First-principles data

Formula, Space group, Functional, Result
Sc2Se2S, Immm, mBEEF, conventional cell volume (10 atoms) 238.6 Å³
Ba2PtFeZn6, Fm-3m, DFT (PBEsol), cell volume (Z = 4) 873.7 Å³; volume per atom 21.84 Å³
FeMnNi2, No. 25, DFT (PBEsol), conventional cell volume 128.0 Å³; number of atoms in the cell 12
cinnabar-type HgSe, -, PET-OMat-S+D3(BJ) (machine-learned potential), cell volume (Z = 3) 155.4 Å³
MgSO4, No. 82, r2SCAN meta-GGA, unit-cell volume (12 atoms) 204.6 Å³
Cu2CeGe2, No. 139, DFT (PBEsol), conventional cell volume (10 atoms) 169.4 Å³
C13H12O6, P21, r2SCAN+rVV10, volume of the conventional unit cell (62 atoms) 546.8 Å³
SrPbAl4O2(BO3)4, P-1, r2SCAN meta-GGA, unit-cell volume 608.2 Å³; number of atoms in the cell 48; volume per atom 12.67 Å³